First-principles data

* BaLa2Pt9 (R-3m): r²SCAN stiffness coefficient c11 233 GPa, stiffness coefficient c12 124 GPa, stiffness coefficient c13 115 GPa, stiffness coefficient c33 254 GPa, stiffness coefficient c44 50.7 GPa, stiffness coefficient c14 13.8 GPa
* MnNiPdAu (I-4m2): r²SCAN Vzz(Mn) -0.58 ×10²¹ V/m², asymmetry parameter of the electric field gradient at Mn 0.00, magnitude of e²qQ/h at the Mn site 4.61 MHz, highest-frequency Mn NQR line 1.38 MHz, Vzz(Ni) 2.33 ×10²¹ V/m², asymmetry parameter of the electric field gradient at Ni 0.00
* gadolinium zirconate pyrochlore: HSE calculated E_gap 4.6 eV
* ordered Ga0.5Al0.5Te (P-6m2): r2SCAN+rVV10 E_hull 14 meV/atom, atomisation energy per atom 3.37 eV per atom, theoretical density 4.74 g/cm^3, formation energy with SOC -0.417 eV per atom